Calculated properties

crystal & space group & case & theory & work of adhesion Wad on Ag(001) (r2SCAN) [J/m2] \\
\hline
zinc sulphide & No. 55 & partner: Ag(001) & r²SCAN & 0.51 \\